r2SCAN meta-GGA run on tetragonal Li₂ScBS₄ (I-4) finished: lowest optical phonon at the zone centre (negative if imaginary) = 114.9 cm⁻¹
PET-OMAD-S (machine-learned potential) run on Mg4RhAg (P4/mmm) finished: lowest optical phonon at the zone centre (negative if imaginary) = 62.81 cm⁻¹
DFT (PBEsol) run on trigonal sodium indium double tungstate (P-3m1) finished: lowest optical phonon at the zone centre (negative if imaginary) = 37.08 cm⁻¹, mean electronic relative permittivity = 3.149, long-wavelength refractive index (mean over directions) = 1.774, birefringence (extraordinary less ordinary index) = -0.057
r2SCAN meta-GGA run on ringwoodite (dimagnesium silicate), biaxially strained by +2% in the (110) plane finished: lowest optical phonon at the zone centre (negative if imaginary) = 191.4 cm⁻¹, mean electronic relative permittivity = 2.916, long-wavelength refractive index (mean over directions) = 1.708 [measured: unstrained Mg2SiO4 (olivine): refractive index = 1.651 (at 589 nm, mean index)]
DFT (PBEsol) run on trigonal PbSn₂Se₂Te (P3m1) finished: lowest optical phonon at the zone centre (negative if imaginary) = 39.02 cm⁻¹
DFT (PBEsol) run on rhombohedral Fe₅Al₂ (R-3m) finished: lowest optical phonon at the zone centre (negative if imaginary) = 160.9 cm⁻¹
DFT (PBEsol) run on monoclinic YBS₃ (C2/m), biaxially strained by +1.5% in the (001) plane finished: lowest optical phonon at the zone centre (negative if imaginary) = 107.5 cm⁻¹
HSE06 hybrid DFT run on orthorhombic Mg₂GaSi (Amm2), -2.25% [100] uniaxial strain, lateral dimensions fixed finished: lowest optical phonon at the zone centre (negative if imaginary) = 128.7 cm⁻¹
PET-OMat-S (machine-learned potential) run on tetragonal Co₂PtNi (P4/mmm) finished: lowest optical phonon at the zone centre (negative if imaginary) = 129.5 cm⁻¹
PET-MAD-S 1.6 (machine-learned potential) run on RuAl2 (Fddd), -1% biaxial strain in the (001) plane finished: lowest optical phonon at the zone centre (negative if imaginary) = 127.9 cm⁻¹
DFT (PBEsol) run on tetragonal CaLa₂Ga₃ (P4/mmm), uniaxial strain ε = -2.4% along [001] finished: lowest optical phonon at the zone centre (negative if imaginary) = 55.86 cm⁻¹
PET-OMat-S (machine-learned potential) run on tetragonal Ca₂RhLiN (P4/mmm) finished: lowest optical phonon at the zone centre (negative if imaginary) = 53.68 cm⁻¹
optB88-vdW run on tetragonal TiIn₃ (I4/mmm) finished: lowest optical phonon at the zone centre (negative if imaginary) = 70.61 cm⁻¹
DFT (PBEsol) run on NiAs-type MgTe (P63/mmc) finished: lowest optical phonon at the zone centre (negative if imaginary) = 93.52 cm⁻¹, mean electronic relative permittivity = 9.070, long-wavelength refractive index (mean over directions) = 3.012, birefringence (extraordinary less ordinary index) = 0.031
DFT-LDA run on In2SnF4 (I4/mmm) finished: lowest optical phonon at the zone centre (negative if imaginary) = 59.39 cm⁻¹
DFT (PBEsol) run on triclinic LaIn₂AuO₆ (P-1) finished: lowest optical phonon at the zone centre (negative if imaginary) = 89.07 cm⁻¹, mean electronic relative permittivity = 5.536, long-wavelength refractive index (mean over directions) = 2.353
r2SCAN meta-GGA run on W3VCN (Imm2), +1.5% biaxial strain in the (010) plane finished: lowest optical phonon at the zone centre (negative if imaginary) = 93.93 cm⁻¹
MACE-MPA-0 (machine-learned potential) run on tetragonal Ta₄WC₄ (I4/m) finished: lowest optical phonon at the zone centre (negative if imaginary) = 62.92 cm⁻¹
HSE06 hybrid DFT run on Ga2AlP2As (P-3m1), at 1.5 GPa finished: lowest optical phonon at the zone centre (negative if imaginary) = 70.30 cm⁻¹
DFT (PBEsol) run on Ga2Al4Sb3As3 (Pmm2) finished: lowest optical phonon at the zone centre (negative if imaginary) = 43.94 cm⁻¹
HSE06 hybrid DFT run on tetragonal HfPdCuGe₂ (I-4m2) finished: lowest optical phonon at the zone centre (negative if imaginary) = 91.55 cm⁻¹
r2SCAN meta-GGA run on rhombohedral AgZn₂Ga (R3m), sheared by +1.12% between the [1-100] and [11-20] axes finished: lowest optical phonon at the zone centre (negative if imaginary) = 55.11 cm⁻¹
DFT-LDA run on monoclinic ordered MgBr₀.₅I₁.₅ (Pm) finished: lowest optical phonon at the zone centre (negative if imaginary) = 64.36 cm⁻¹, mean electronic relative permittivity = 4.343, long-wavelength refractive index (mean over directions) = 2.084
EAM (force field) run on WCo3Ni4 (I4/mmm) finished: lowest optical phonon at the zone centre (negative if imaginary) = 127.9 cm⁻¹
PET-OMat-S (machine-learned potential) run on rhombohedral Cd₄ZnS₄Se (R3m) finished: lowest optical phonon at the zone centre (negative if imaginary) = 29.43 cm⁻¹
vdW-DF-C09 run on cubic aluminium monotelluride (Fm-3m), uniaxial strain ε = -0.75% along [001] finished: lowest optical phonon at the zone centre (negative if imaginary) = 149.5 cm⁻¹
DFT (PBEsol) run on orthorhombic Tl₂GeClBr₃ (Immm) finished: lowest optical phonon at the zone centre (negative if imaginary) = -28.73 cm⁻¹
PET-MAD-S 1.6 (machine-learned potential) run on trigonal MgHg₅Se₄Te₂ (P3m1), under biaxial strain of +2% in the (0001) plane, other dimensions fixed finished: lowest optical phonon at the zone centre (negative if imaginary) = 15.76 cm⁻¹
r2SCAN meta-GGA run on tetragonal vanadium diantimonide (I4/mcm), under biaxial strain of -3% in the (110) plane, other dimensions fixed finished: lowest optical phonon at the zone centre (negative if imaginary) = 121.8 cm⁻¹
optPBE-vdW run on Rb2InGaS4 (P2/m) finished: lowest optical phonon at the zone centre (negative if imaginary) = 50.65 cm⁻¹
DFT-LDA run on cubic Al₃BN₄ (P-43m) finished: lowest optical phonon at the zone centre (negative if imaginary) = 338.2 cm⁻¹, mean electronic relative permittivity = 4.784, long-wavelength refractive index (mean over directions) = 2.187, birefringence (extraordinary less ordinary index) = 0.000
r2SCAN meta-GGA run on cubic MgS₂ (Pa-3), biaxially strained by -2% in the (001) plane finished: lowest optical phonon at the zone centre (negative if imaginary) = 124.7 cm⁻¹, mean lattice thermal conductivity at 300 K = 12.42 W/(m K), mean lattice thermal conductivity at 300 K with a single isotope of each element = 12.73 W/(m K)